DFT results

Crystal  Symmetry  Functional  Work function [eV]
(311)-oriented Cu₃Ta surface  Fm3̄m, #225  r²SCAN  4.48